Simulation summary

r2SCAN with HSE06 band edges run on Cu2CdGeTeS3 [#8], S monovacancy, at (0.88, 0, 0.73) on Wyckoff site 2a, growth optimized to form this defect (remark: further charges may be stable) finished: defect formation energy E^f for a mid-gap Fermi level = 1.02 eV
r2SCAN+rVV10 with HSE06 band edges run on BaAl2Te4 [#125], Al self-interstitial, at the chemical potential limit most favorable to the defect (remark: further charges may be stable) finished: defect formation energy E^f for a mid-gap Fermi level = 1.19 eV
r2SCAN with HSE06 band edges run on stannite CuZn2InS4 [#121], Cu monovacancy, at the chemical potential limit most favorable to the defect finished: defect formation energy E^f for a mid-gap Fermi level = 0.19 eV
r2SCAN with HSE06 band edges run on ordered In0.25Al0.75P [#215], P on the Al site, at the chemical potential limit most favorable to the defect finished: defect formation energy E^f for a mid-gap Fermi level = 1.78 eV
r2SCAN+rVV10 with HSE06 band edges run on CuP2Se [Pbca], Cu vacancy, in the growth that favours it most finished: defect formation energy E^f for a mid-gap Fermi level = 0.25 eV
r2SCAN+rVV10 with HSE06 band edges run on Cd2SnSiAs4 [#82], Sb-for-Sn substitution, at the chemical potential limit most favorable to the defect finished: defect formation energy E^f for a mid-gap Fermi level = 0.49 eV
r2SCAN with HSE06 band edges run on K2TiO3 [Cmcm], Ta on Ti's site, in the growth that favours it most (remark: further charges may be stable) finished: defect formation energy E^f for a mid-gap Fermi level = -0.96 eV
r2SCAN with HSE06 band edges run on monoclinic strontium metaniobate, H interstitial, at the chemical potential limit most favorable to the defect (remark: further charges may be stable) finished: defect formation energy E^f for a mid-gap Fermi level = -0.65 eV
r2SCAN with HSE06 band edges run on SrZr(PO4)2 [#2], La-for-Sr substitution, at the chemical potential limit most favorable to the defect (remark: further charges may be stable) finished: defect formation energy E^f for a mid-gap Fermi level = -0.30 eV
r2SCAN+rVV10 with HSE06 band edges run on K2LiInAs2 [#64], Sn-for-In substitution, at the chemical potential limit most favorable to the defect finished: defect formation energy E^f for a mid-gap Fermi level = 0.16 eV
r2SCAN with HSE06 band edges run on Ba2LaTaO6 [#14], Zr-for-La substitution, at the chemical potential limit most favorable to the defect (remark: further charges may be stable) finished: defect formation energy E^f for a mid-gap Fermi level = -1.08 eV
r2SCAN+rVV10 with HSE06 band edges run on In2Ta3Cl9 [#12], H interstitial, at the chemical potential limit most favorable to the defect finished: defect formation energy E^f for a mid-gap Fermi level = 1.33 eV
r2SCAN with HSE06 band edges run on ordered ZnSe0.5S0.5 [#156], Se on the S site, at the chemical potential limit most favorable to the defect finished: defect formation energy E^f for a mid-gap Fermi level = -0.01 eV
r2SCAN+rVV10 with HSE06 band edges run on CuAu-ordered Ga2SbAs [P-4m2], Sb on Ga's site, in the growth that favours it most (remark: further charges may be stable) finished: defect formation energy E^f for a mid-gap Fermi level = 1.55 eV
r2SCAN with HSE06 band edges run on BaBe2Si2O7 [#31], Si monovacancy, at the chemical potential limit most favorable to the defect (remark: further charges may be stable) finished: defect formation energy E^f for a mid-gap Fermi level = 4.46 eV
r2SCAN with HSE06 band edges run on LiCa7Ge3H3 [Pnma], Na on Ca's site, site 8d at 0.09 0.11 0.94, in the growth that favours it most finished: defect formation energy E^f for a mid-gap Fermi level = 0.24 eV
r2SCAN+rVV10 with HSE06 band edges run on ordered SiSe1.5S0.5 [#8], F-for-S substitution, at the chemical potential limit most favorable to the defect finished: defect formation energy E^f for a mid-gap Fermi level = 1.71 eV
r2SCAN with HSE06 band edges run on Sr3Al2P4 [C2/c], interstitial P, in the growth that favours it most finished: defect formation energy E^f for a mid-gap Fermi level = 1.41 eV
r2SCAN+rVV10 with HSE06 band edges run on ordered ZnTe0.8S0.2 [#44], F-for-Te substitution, Wyckoff position 4d (0, 0.3, 0.29), growth conditions most favorable for the defect finished: defect formation energy E^f for a mid-gap Fermi level = 1.68 eV
r2SCAN with HSE06 band edges run on chalcopyrite CuBS2, F-for-S substitution, at the chemical potential limit most favorable to the defect finished: defect formation energy E^f for a mid-gap Fermi level = 2.08 eV
r2SCAN with HSE06 band edges run on YPS4 (yttrium thiophosphate) [#142], La-for-Y substitution, at (0, 0.25, 0.38) on Wyckoff site 8a, growth optimized to form this defect finished: defect formation energy E^f for a mid-gap Fermi level = 0.07 eV
r2SCAN+rVV10 with HSE06 band edges run on Sc2GeTe4 [#12], F-for-Te substitution, 4i site, fractional coordinates 0.12, 0, 0.46, growth regime where this defect forms most readily finished: defect formation energy E^f for a mid-gap Fermi level = 1.38 eV
r2SCAN with HSE06 band edges run on K7BaY2B15O30 [#155], Be-for-B substitution, 9d (0.75, 0, 0), at the defect's most favourable chemical potentials (remark: further charges may be stable) finished: defect formation energy E^f for a mid-gap Fermi level = 0.60 eV
r2SCAN with HSE06 band edges run on corundum-type Mg4Nb2O9, O monovacancy, Wyckoff position 6f (0.29, 0, 0.25), growth conditions most favorable for the defect (remark: further charges may be stable) finished: defect formation energy E^f for a mid-gap Fermi level = 0.50 eV
r2SCAN with HSE06 band edges run on orthorhombic lanthanum lutetium oxide, vanadium-for-Lu substitution, at the chemical potential limit most favorable to the defect finished: defect formation energy E^f for a mid-gap Fermi level = 0.62 eV
r2SCAN with HSE06 band edges run on Ca2HfO4 [#55], Ca self-interstitial, at the chemical potential limit most favorable to the defect (remark: further charges may be stable) finished: defect formation energy E^f for a mid-gap Fermi level = 1.04 eV
r2SCAN+rVV10 with HSE06 band edges run on PtTeSe4 [#12], Pt monovacancy, at the chemical potential limit most favorable to the defect (remark: further charges may be stable) finished: defect formation energy E^f for a mid-gap Fermi level = 0.56 eV
r2SCAN with HSE06 band edges run on M'-type lutetium orthotantalate, F-for-O substitution, 4g site at (0.25, 0.08, 0.59), under growth conditions most favorable to the defect finished: defect formation energy E^f for a mid-gap Fermi level = -0.69 eV
r2SCAN with HSE06 band edges run on zinc-blende magnesium monosulfide, Cu-for-Mg substitution, at the chemical potential limit most favorable to the defect finished: defect formation energy E^f for a mid-gap Fermi level = 0.78 eV
r2SCAN+rVV10 with HSE06 band edges run on Cu2MgSiTe3S [Cm], Te on S's site, in the growth that favours it most (remark: Its formation energy is below zero at every Fermi level, so either the crystal takes up this defect in bulk, or a competing phase that would limit it isn't listed) finished: defect formation energy E^f for a mid-gap Fermi level = -0.33 eV
r2SCAN with HSE06 band edges run on chalcopyrite cadmium germanium diphosphide, Er-for-Cd substitution, at the chemical potential limit most favorable to the defect finished: defect formation energy E^f for a mid-gap Fermi level = 1.69 eV
r2SCAN with HSE06 band edges run on Cd2SnGeP4 [I-4], In on Cd's site, site 2a at 0 0 0, in the growth that favours it most (remark: further charges may be stable) finished: defect formation energy E^f for a mid-gap Fermi level = -0.01 eV